Computed values

Calculations on monoclinic Os5Ti4Ge (P21/m) with DFT-r2SCAN yield a cell volume V of 288.6 Å³, a number of formula units Z of 2 and a volume per atom of 14.43 Å³.
Calculations on monoclinic Au2RbCs3As2 (Pm) with r2SCAN+rVV10 yield a cell volume V (8 atoms) of 277.0 Å³.
Calculations on hexagonal Sr2Li2PSb (P-6m2) with DFT-PBEsol yield a cell volume V of 146.8 Å³ and a number of formula units Z of 1.
Calculations on tetragonal In3Au4 (I4/mmm) with DFT-r2SCAN yield a cell volume V (Z = 2) of 284.0 Å³.
With HISS, we obtain for cubic CoNi (Pm-3m) a cell volume V of 22.90 Å³ and a number of formula units Z of 1.
Calculations on SrIr2Si2 (I4/mmm) with DFT-r2SCAN yield a cell volume V of 178.5 Å³ and a number of formula units Z of 2.
With DFT-PBEsol, we obtain for rhombohedral In4Cu2Co (R-3m) a cell volume V (hexagonal axes) of 373.8 Å³ and a number of atoms in the cell of 21.
With DFT-PBEsol, we obtain for tetragonal NbLaSe4 (P-4m2) a cell volume V (Z = 1) of 150.0 Å³.
Calculations on rhombohedral LaLiTe2 (R-3m) with PET-OMat-S+D3(BJ) (machine-learned potential) yield a cell volume V (hexagonal axes, Z = 3) of 358.4 Å³.
With PET-OMat-S (machine-learned potential), we obtain for tetragonal Al5Cu2Ni2Ru (P4mm) a cell volume V of 128.5 Å³ and a number of formula units Z of 1.
With DFT (LDA), we obtain for Sr-åkermanite (strontium magnesium disilicate) a cell volume V of 317.5 Å³ and a number of atoms in the cell of 24.
Calculations on tetragonal ZrHfMg2O6 (P4/mmm) with WC yield a cell volume V of 134.3 Å³, a number of atoms in the cell of 10 and a volume per atom of 13.43 Å³.
Calculations on Y4ZrSi3 (P-31m) with DFT-r2SCAN yield a cell volume V (16 atoms) of 375.5 Å³.
With DFT-r2SCAN, we obtain for rhombohedral NiBa2Ge (R3m) a cell volume V (hexagonal axes) of 436.4 Å³, a number of formula units Z of 3 and a volume per atom of 36.37 Å³.
Calculations on cubic InZn2O4 (Fd-3m) with DFT-r2SCAN yield a cell volume V (Z = 8) of 651.3 Å³.
With r2SCAN+rVV10, we obtain for monoclinic In15CmTe8Se16 (Cm) a cell volume V (80 atoms) of 2734 Å³ and a volume per atom of 34.17 Å³.
Calculations on trigonal AlVTi2C2 (P3m1) with DFT-PBEsol yield a cell volume V of 141.8 Å³ and a number of formula units Z of 2.
With r2SCAN+U, we obtain for monoclinic Al3MnLi3O7 (Cm) a cell volume V (28 atoms) of 236.6 Å³.
With DFT-r2SCAN, we obtain for Ca2ScAg2 (P4/mbm) a cell volume V (10 atoms) of 261.0 Å³ and a volume per atom of 26.10 Å³.
With MACE-MPA-0 (machine-learned potential), we obtain for tetragonal Al5Fe2Ti (I4/mmm) (remark: doubtful: it relaxed to a cell whose proportions differ from the given one's by over 8%) a cell volume V (16 atoms) of 221.9 Å³ and a volume per atom of 13.87 Å³.
Calculations on orthorhombic Zn4SeTe3 (Cmmm) with WC yield a cell volume V (16 atoms) of 351.6 Å³.
With r2SCAN+D3(BJ), we obtain for Ga8Se5S3 (P3m1) a cell volume V of 374.6 Å³ and a number of atoms in the cell of 16.
With r2SCAN+rVV10, we obtain for CuCoAuSe3 (P21/c) a cell volume V (72 atoms) of 1272 Å³.
Calculations on La8SiSe4S3 (R-3m) with r2SCAN+rVV10 yield a cell volume V (hexagonal axes, 48 atoms) of 1315 Å³.
Calculations on β-pyrochlore Os2RbO6 with DFT-HSE06 yield a cell volume V (Z = 8) of 1031 Å³ and a volume per atom of 14.32 Å³.
Calculations on r-BN (R3m) with r2SCAN+rVV10 yield a cell volume V (hexagonal axes, Z = 3) of 52.83 Å³.
Calculations on orthorhombic CuAgSrGe2 (F222) with DFT-r2SCAN yield a cell volume V of 400.3 Å³ and a number of atoms in the cell of 20.
Calculations on Co7Rh (Imm2) with MACE-MPA-0 (machine-learned potential) yield a cell volume V of 183.1 Å³ and a number of atoms in the cell of 16.
With PET-OMAD-S (machine-learned potential), we obtain for LuScBiTe (P1) a cell volume V of 320.7 Å³ and a number of formula units Z of 3.
Calculations on PtPdNiGa (Pmmm) with DFT-PBEsol yield a cell volume V (Z = 1) of 53.63 Å³ and a volume per atom of 13.41 Å³.
With r2SCAN+U, we obtain for monoclinic MnCrO4 (manganese chromate) (P2/c) a cell volume V (Z = 2) of 124.0 Å³.
With MACE-MPA-0 (machine-learned potential), we obtain for B2 nickel monoaluminide (Pm-3m) a cell volume V of 24.00 Å³ and a number of formula units Z of 1.